Ba3LaO4 in C2/m by HISS -> cell volume V 314.8 Å³, number of atoms in the cell 16
La2Ag2SiSn in P3m1 by PBEsol -> volume of the unit cell 144.4 Å³, number of formula units Z 1
La4Se3O4 in Amm2 by HSE06 -> unit cell volume 463.1 Å³, number of atoms in the cell 22
Ni3Pd5Se8 in C2/m by r²SCAN -> volume of the unit cell (Z = 2) 560.2 Å³, volume per atom 17.51 Å³
Li3RhO4 in I4/mmm by PBEsol -> unit cell volume 162.5 Å³, number of formula units Z 2
YHg2 in P6/mmm by LDA -> unit cell volume 66.68 Å³, number of formula units Z 1
NiMnFe2O6 in R3 by r²SCAN+U -> volume of the unit cell (hexagonal axes, Z = 3) 294.0 Å³
GaAl2PSb2 in Imm2 by r²SCAN -> unit cell volume (Z = 2) 312.5 Å³
CsNaMgCdSb2 in Cm by r²SCAN -> unit cell volume 391.0 Å³, number of atoms in the cell 12
CdAs2O6 in P-31m by r²SCAN -> cell volume V (9 atoms) 99.72 Å³, volume per atom 11.08 Å³
HfZrS4 in P21/c by PBEsol -> conventional cell volume 259.2 Å³, number of formula units Z 2
antiperovskite Ca3NBi in Pm-3m by r²SCAN -> unit cell volume 117.3 Å³, number of atoms in the cell 5, volume per atom 23.45 Å³